First-principles data

With DFT-r2SCAN, we obtain for CaY₂ScAs₄ (space group #10) a principal EFG component Vzz at the Ca site of -0.05 ×10²¹ V/m², an EFG asymmetry parameter η at the Ca site of 0.37, a Ca quadrupolar coupling magnitude of 0.051 MHz, a maximum calcium nuclear quadrupole resonance (NQR) frequency of 0.011 MHz, a principal EFG component Vzz at the Sc site of -0.29 ×10²¹ V/m² and an EFG asymmetry parameter η at the Sc site of 0.03. With DFT-r2SCAN, we obtain for Yb4Cu2Sn5 (space group Pmmn) a principal EFG component Vzz at the Cu site of 1.69 ×10²¹ V/m², an EFG asymmetry parameter η at the Cu site of 0.68, a Cu quadrupolar coupling magnitude of 8.98 MHz and a maximum copper nuclear quadrupole resonance (NQR) frequency of 4.82 MHz. Calculations on Ni15GeSi4 (space group P4/mmm) with DFT-r2SCAN yield a principal EFG component Vzz at the Ge site of 1.13 ×10²¹ V/m², an EFG asymmetry parameter η at the Ge site of 0.00, a Ge quadrupolar coupling magnitude of 5.37 MHz and a maximum germanium nuclear quadrupole resonance (NQR) frequency of 0.894 MHz. With DFT-r2SCAN, we obtain for KAg₂AsO₄ (space group #121) a principal EFG component Vzz at the As site of 0.22 ×10²¹ V/m², an EFG asymmetry parameter η at the As site of 0.00, an As quadrupolar coupling magnitude of 1.64 MHz, a maximum arsenic nuclear quadrupole resonance (NQR) frequency of 0.820 MHz, a principal EFG component Vzz at the O site of 11.8 ×10²¹ V/m² and an EFG asymmetry parameter η at the O site of 0.52. With DFT-r2SCAN, we obtain for ScZrZn₂ (space group #123) a principal EFG component Vzz at the Sc site of -0.89 ×10²¹ V/m², an EFG asymmetry parameter η at the Sc site of 0.00, a Sc quadrupolar coupling magnitude of 4.76 MHz, a maximum scandium nuclear quadrupole resonance (NQR) frequency of 1.02 MHz, a principal EFG component Vzz at the Zr site of 1.59 ×10²¹ V/m² and an EFG asymmetry parameter η at the Zr site of 0.00. With DFT-r2SCAN, we obtain for Y13Co2 (space group P-1) a principal EFG component Vzz at the Co site of -1.29 ×10²¹ V/m², an EFG asymmetry parameter η at the Co site of 0.85, a Co quadrupolar coupling magnitude of 13.1 MHz and a maximum cobalt nuclear quadrupole resonance (NQR) frequency of 2.59 MHz. With DFT-r2SCAN, we obtain for MgCrTeO₆ (space group #163) a principal EFG component Vzz at the Mg site of 0.56 ×10²¹ V/m², an EFG asymmetry parameter η at the Mg site of 0.00, a Mg quadrupolar coupling magnitude of 2.70 MHz, a maximum magnesium nuclear quadrupole resonance (NQR) frequency of 0.809 MHz, a principal EFG component Vzz at the Cr site of 3.82 ×10²¹ V/m² and an EFG asymmetry parameter η at the Cr site of 0.00. With DFT-r2SCAN, we obtain for MgNi2Ir (space group Cmmm) a principal EFG component Vzz at the Mg site of -1.44 ×10²¹ V/m², an EFG asymmetry parameter η at the Mg site of 0.77, a Mg quadrupolar coupling magnitude of 6.93 MHz, a maximum magnesium nuclear quadrupole resonance (NQR) frequency of 1.90 MHz, a principal EFG component Vzz at the Ni site of -2.22 ×10²¹ V/m² and an EFG asymmetry parameter η at the Ni site of 0.07.